Calculated properties

wakefieldite (cerium(III) vanadate) / rev-vdW-DF2 / unit-cell volume (24 atoms): 345.8 Å³
InB$_{7}$N$_{7}$P (space group Imm2) / PBE+D3(BJ) / unit-cell volume: 348.6 Å³ / number of atoms in the cell: 32
Mg$_{2}$SiSe$_{4}$ (space group Fd$\bar{3}$m) / optB88-vdW / unit-cell volume: 1288 Å³ / number of atoms in the cell: 56
rock-salt gallium mononitride (space group Fm$\bar{3}$m) / DFT (PBE) / unit-cell volume: 79.03 Å³ / number of formula units Z: 4 / volume per atom: 9.878 Å³
InAu$_{6}$Zr (space group C2/m) / DFT (r2SCAN) / unit-cell volume (16 atoms): 293.3 Å³
MgHf2O5 (space group Cmcm) / MACE-MPA-0 (machine-learned potential) / unit-cell volume: 434.2 Å³ / number of formula units Z: 4
PtNbS$_{2}$Se$_{2}$ (space group C2/m) / rVV10 / unit-cell volume (12 atoms): 264.8 Å³
Co$_{3}$HfB$_{2}$ (space group P6/mmm) / r2SCAN+rVV10 / unit-cell volume (Z = 1): 59.76 Å³
In$_{2}$CuGeO$_{6}$ (space group P$\bar{6}$m2) / DFT (r2SCAN) / unit-cell volume: 117.2 Å³ / number of formula units Z: 1 / volume per atom: 11.72 Å³
hexagonal InNi$_{2}$ (space group P6$_{3}$/mmc) / DFT (r2SCAN) / unit-cell volume (Z = 2): 81.60 Å³ / volume per atom: 13.60 Å³
Hf3Ru3GeSb2 (space group P-62m) / DFT (r2SCAN) / unit-cell volume (Z = 1): 159.8 Å³
alpha-GeSe (space group Pnma) / rev-vdW-DF2 / unit-cell volume (8 atoms): 187.1 Å³
YHo$_{3}$Na$_{4}$Se$_{8}$ (space group R$\bar{3}$m) / r2SCAN+rVV10 / unit-cell volume (hexagonal axes, 48 atoms): 1194 Å³
ScInW2O8 (space group P-3m1) / DFT (r2SCAN) / unit-cell volume (12 atoms): 215.9 Å³ / volume per atom: 17.99 Å³
Mn$_{3}$S$_{2}$Te (space group P3m1) / SevenNet-0 (machine-learned potential) (remark: not the ground state) / unit-cell volume (Z = 1): 151.7 Å³ / volume per atom: 25.28 Å³
TmCrGe (space group Pnma) / DFT (r2SCAN) / unit-cell volume: 234.6 Å³ / number of atoms in the cell: 12 / volume per atom: 19.55 Å³
IrP$_{2}$O$_{5}$ (space group C2/m) / r2SCAN+rVV10 / unit-cell volume (Z = 4): 420.5 Å³
LiTi (space group P4/nmm) / PET-MAD-S 1.6 (machine-learned potential) / unit-cell volume: 74.28 Å³ / number of atoms in the cell: 4
Sn$_{2}$Ge$_{3}$Si$_{3}$ (space group Pm) / DFT (r2SCAN) / unit-cell volume: 195.3 Å³ / number of formula units Z: 1
ScTlSnBr6 (space group P312) / SevenNet-l3i5 (machine-learned potential) / unit-cell volume: 349.4 Å³ / number of atoms in the cell: 9
PbTaS$_{2}$ (space group P6$_{3}$/mmc) / DFT (PBE) / unit-cell volume: 177.2 Å³ / number of formula units Z: 2
HfZr3S8 (space group P-4m2) / DFT (PBEsol) / unit-cell volume: 239.2 Å³ / number of formula units Z: 1 / volume per atom: 19.93 Å³
Sr2Mg2SiGe (space group Pmc21) / DFT (r2SCAN) / unit-cell volume: 306.9 Å³ / number of formula units Z: 2
InGaAlAs3 (space group P3m1) / DFT (LDA) / unit-cell volume (Z = 1): 144.0 Å³ / volume per atom: 24.00 Å³
WCr4Mo2 (space group R-3m) / DFT (PBEsol) / unit-cell volume (hexagonal axes, Z = 3): 274.6 Å³
ScSeF (space group P6$_{3}$/mmc) / DFT (PBEsol) / unit-cell volume (6 atoms): 93.00 Å³
Cd$_{2}$OCl$_{2}$ (space group Fddd) / r2SCAN+rVV10 / unit-cell volume: 821.2 Å³ / number of formula units Z: 8
NbTiCN (space group P3m1) / DFT (PBEsol) / unit-cell volume (4 atoms): 41.99 Å³
CsThCuAu<sub>3</sub> (space group P3m1, trigonal) / DFT (r2SCAN) / unit-cell volume (Z = 1): 169.4 Å³
Ga$_{3}$InAs$_{4}$ (space group P$\bar{4}$3m) / DFT (PBEsol) / unit-cell volume: 192.1 Å³ / number of atoms in the cell: 8
In5SnSb3Te (space group P1) / BEEF-vdW / unit-cell volume: 381.9 Å³ / number of formula units Z: 1
NiSbP (space group P2$_{1}$/c) / DFT (r2SCAN) / unit-cell volume: 207.4 Å³ / number of atoms in the cell: 12